Simulation summary

r²SCAN predicts that BaAu2 (P6/mmm) has a T_c assuming an effective Coulomb repulsion μ* of 0.10 of 0.00 K and a T_c assuming an effective Coulomb repulsion μ* of 0.16 of 0.00 K.